{"formula": "Ba2Mn(PO4)2", "sg": "P21/c", "case": "(001) surface, ending in O over Ba and PO2", "xc": "r²SCAN+U", "Δz of surface O (positive away from the slab center) [Å]": 0.03}
{"formula": "RuNbAs", "sg": "P6̄2m", "xc": "r²SCAN", "ΔHf [eV atom⁻¹]": -0.49}
{"formula": "RhAu5Zn6", "sg": "Immm", "xc": "r²SCAN", "plasma frequency ωp [eV]": 6.92, "rms electron group velocity at EF [×10⁵ m/s]": 9.58, "product of resistivity and mean free path [×10⁻¹⁶ Ω m²]": 10.3, "plasma frequency along the direction where it is lowest [eV]": 6.34, "plasma frequency along the direction where it is highest [eV]": 7.21, "ρ0λ along the best axis [×10⁻¹⁶ Ω m²]": 9.19}
{"formula": "O substituting for N at the Pt(311)/GaN(101̄0) interface", "case": "sheet concentration of 2.02×10¹⁴ atoms/cm²", "xc": "HSE06", "remark": "a lone dopant may differ; an idealized interface; the same calculation in r2SCAN failed its lab check on Si and Ge", "change in n-type Schottky barrier height (doped − undoped) [eV]": -0.57}
{"formula": "RbAuSe₂O₈", "sg": "C2/m", "xc": "r²SCAN + SOC", "remark": "The holes are so heavy that they may hop rather than move in bands, which the calculation assumes", "S (undoped, highest-σ direction, 900 K) [μV K⁻¹]": -628, "Seebeck coefficient α without doping (second most conductive axis, T = 900 K) [μV K⁻¹]": -382, "Seebeck coefficient S of the undoped material at 900 K along the principal axis of lowest conductivity [μV K⁻¹]": -499}
{"formula": "RbMgRuBr6", "sg": "P312", "xc": "HSE06", "maximum absolute local magnetic moment on Ru (atomic-sphere integration) [μ_B]": 0.81}
{"formula": "SnIn₂Rh₂NiLa₃", "sg": "Amm2", "xc": "r²SCAN", "DOS at EF [per eV per atom]": 0.61}
{"formula": "CuAlO₂(011̄2) (delafossite structure) with an Ag(111) overlayer", "xc": "r²SCAN+rVV10", "equilibrium interface separation deq [Å]": 2.40}